First-principles data

With r2SCANh, we obtain for SrBe(CN2)2 in Ccce a unit cell volume of 365.1 Å³ and a number of formula units Z of 4.

Calculations on ZnMnTi(PO4)3 in #9 with r2SCAN+U yield a volume of the conventional unit cell (72 atoms) of 866.9 Å³.

With rVV10, we obtain for CdSnS2 in #187 a unit cell volume of 249.7 Å³ and a number of formula units Z of 2.

With r²SCAN, we obtain for Zn3O(SO4)2 in #11 a unit cell volume of 345.5 Å³, a number of atoms in the cell of 28 and a volume per atom of 12.34 Å³.